Computed values

HSE06 gives a (010)-oriented surface of LaBiO2Se [P21/m] (8.1 Å slab) a calculated energy gap of 3.1 eV.
HSE06 predicts that InAl3PAs3 [P3m1] has a calculated minimum direct band gap of 1.842 eV.
r2SCAN predicts that CaLaPd10 [Pmmm] has a shortest Pd–Pd distance of 2.66 Å, a nearest-neighbour Ca–Pd distance of 3.06 Å and a nearest-neighbour La–Pd distance of 3.08 Å.
r2SCAN predicts that CuGa [P6/mmm] has a stiffness matrix element C11 of 188 GPa, a stiffness matrix element C12 of 91.8 GPa, a stiffness matrix element C13 of 54.7 GPa, a stiffness matrix element C33 of 199 GPa and a stiffness matrix element C44 of 41.2 GPa.